Computed values

compound; space group; case; theory; electronic specific-heat coefficient γ [mJ/(mol K²)]
Pd₃Rh; I4/mmm, #139; (1 0 0) face, 3.9 Å thin film; PBEsol+DMFT; 27.596